DFT results

When orthorhombic SrSmCuTe3 in Cmcm, #63 is calculated with r2SCAN+rVV10, the n(Sm 5d) per atom summed over filled states is 2.0, the n(Cu 3d) per atom summed over filled states is 9.8, the VBM-referenced center of mass of the occupied Cu 3d partial DOS is -2.20 eV, the n(Te 5s) per atom summed over filled states is 1.8, the VBM-referenced center of mass of the occupied Te 5s partial DOS is -11.01 eV and the n(Te 5p) per atom summed over filled states is 4.9.